DFT results

Q: What does PBE (216 sites) give for the ClV⁺ center in 3C-SiC with a side Sn atom and a back Ge atom under (+2, +2, −2)% strain?
A: The zero-field splitting D is 786.6 MHz, the contact coupling a of ¹³C at C1 is 72.0 MHz and the dipolar coupling b of ¹³C at C1 is 20.4 MHz.